{"formula": "VCrNiIr", "sg": "Pmmm", "xc": "r2SCAN+SOC", "MCA constant [MJ/m³]": 2.04, "E_MAE [meV per magnetic atom]": 0.32, "hardness parameter κ": 4.88, "upper bound on (BH)_max [kJ/m³]": 21, "spin-only magnetisation [T]": 0.33}